Calculated properties

compound & space group & method & result \\
\hline
WRhP2 & P63/mmc, No. 194 & r2SCAN & energy above hull 58 meV/atom; cohesive energy 5.60 eV/atom; states at Fermi level 0.44 per eV per atom; unenhanced Sommerfeld coefficient 4.16 mJ/(mol K²); density 10 g/cm³; formation energy with spin-orbit coupling -0.531 eV/atom \\
LaYAl6 & P-6m2 & r2SCAN & energy above hull 15 meV/atom; cohesive energy 4.16 eV/atom; states at Fermi level 0.33 per eV per atom; unenhanced Sommerfeld coefficient 6.16 mJ/(mol K²); density 3.85 g/cm³ \\
Ti2PdAs2 & P63/mmc, No. 194 & r2SCAN & energy above hull 203 meV/atom; cohesive energy 4.56 eV/atom; states at Fermi level 0.32 per eV per atom; unenhanced Sommerfeld coefficient 3.80 mJ/(mol K²); density 6.94 g/cm³ \\
NpFe & Fd-3m, No. 227 & r2SCAN & energy above hull 29 meV/atom; cohesive energy 4.48 eV/atom; states at Fermi level 0.77 per eV per atom; unenhanced Sommerfeld coefficient 3.64 mJ/(mol K²); density 15.51 g/cm³; formation energy with spin-orbit coupling 0.027 eV/atom \\
Pd4Cu5 & Immm, No. 71 & r2SCAN & energy above hull 30 meV/atom; cohesive energy 4.08 eV/atom; states at Fermi level 0.37 per eV per atom; unenhanced Sommerfeld coefficient 7.92 mJ/(mol K²); density 10.47 g/cm³ \\
Ca8Cu2Zn & Cm, No. 8 & r2SCAN & energy above hull 93 meV/atom; cohesive energy 2.36 eV/atom; states at Fermi level 0.74 per eV per atom; unenhanced Sommerfeld coefficient 19.2 mJ/(mol K²); density 2.40 g/cm³ \\
FeCo8Ir2 & C2/m, No. 12 & r2SCAN & energy above hull 64 meV/atom; cohesive energy 5.14 eV/atom; states at Fermi level 0.75 per eV per atom; unenhanced Sommerfeld coefficient 19.6 mJ/(mol K²); density 11.72 g/cm³; formation energy with spin-orbit coupling 0.018 eV/atom \\
TaNbWMn & F-43m, No. 216 & r2SCAN & energy above hull 113 meV/atom; cohesive energy 6.38 eV/atom; states at Fermi level 0.42 per eV per atom; unenhanced Sommerfeld coefficient 3.92 mJ/(mol K²); density 13.53 g/cm³; formation energy with spin-orbit coupling 0.024 eV/atom \\
Rb2Zn3AcF12 & R-3m, No. 166 & r2SCAN & energy above hull 39 meV/atom; cohesive energy 4.10 eV/atom; states at Fermi level 0.45 per eV per atom; unenhanced Sommerfeld coefficient 19.1 mJ/(mol K²); density 4.94 g/cm³; formation energy with spin-orbit coupling -2.987 eV/atom \\
Mg2Ni7P4 & Pmn21, No. 31 & r2SCAN & energy above hull 0.0 meV/atom; cohesive energy 4.40 eV/atom; states at Fermi level 0.50 per eV per atom; unenhanced Sommerfeld coefficient 15.2 mJ/(mol K²); density 6.02 g/cm³ \\
LaCo2Al5 & Immm, No. 71 & r2SCAN & energy above hull 40 meV/atom; cohesive energy 4.39 eV/atom; states at Fermi level 0.53 per eV per atom; unenhanced Sommerfeld coefficient 9.92 mJ/(mol K²); density 4.81 g/cm³ \\
YMgAgCd & F-43m, No. 216 & r2SCAN & energy above hull 0.0 meV/atom; cohesive energy 2.77 eV/atom; states at Fermi level 0.46 per eV per atom; unenhanced Sommerfeld coefficient 4.32 mJ/(mol K²); density 6.30 g/cm³ \\